{"compound": "SrZn2(AsO4)2", "space_group": "P21/c", "method": "DFT-HSE06", "calculated Eg (direct) [eV]": 5.08, "calculated band gap including spin-orbit coupling [eV]": 5.08}